- NbWSe4, two-dimensional (2D) nanosheet: PBEsol E_vac − E_F 5.4 eV
- Pt5SbP [P4/mmm], (001) facet: r2SCAN E_vac − E_F 5.4 eV
- PbBi [P4/mmm], (110) facet, 15.0 Å thick layer: PW91 E_vac − E_F 4.0 eV
- ZrIr5AuAl3 [P4/mmm], (115) facet: r2SCAN E_vac − E_F 5.1 eV
- HfAl, (11-20) slab, thickness ~8 Å, Lu replacing the outermost Al atoms: r2SCAN E_vac − E_F 3.1 eV
- Co2Al [P-3m1], (11-20) facet, 5.9 Å thick layer: r2SCAN E_vac − E_F 4.9 eV
- PtPdSi2 [Pmc21], (010) facet, 6.1 Å thick layer: LDA E_vac − E_F 5.0 eV
- cementite-type Pd3P, (010) facet, 3.7 Å thick layer: PBE E_vac − E_F 4.4 eV
- hcp Pb [P63/mmc], (10-11) surface: r2SCAN E_vac − E_F 4.0 eV [experimental value: Pb (Fm-3m): work function 4.15 eV (photoelectric)]
- L12 Ni3Fe [Pm-3m], (111) facet, 8.1 Å thick layer: vdW-DF-C09 E_vac − E_F 5.1 eV
- RuNiSi4 [P4/mmm], (101) facet, 6.4 Å thick layer: PBE E_vac − E_F 5.0 eV
- Ba5Pd3Sn2 [Cmcm], (010) facet: r2SCAN+rVV10 E_vac − E_F 2.1 eV
- YCu2InP2 [P-3m1], (0001) facet: r2SCAN E_vac − E_F 4.4 eV
- LiRaPt2Al2 [P63/mmc], (0001) surface: r2SCAN+rVV10 E_vac − E_F 1.9 eV
- TaTiRu2 [P4/mmm], (110) surface, 8.8 Å film: PBE E_vac − E_F 4.6 eV
- Ta2WN3, (10-10) slab, thickness ≈ 9 Å, indices referred to the ordered cell, C substituted for the outermost N: PBE E_vac − E_F 4.6 eV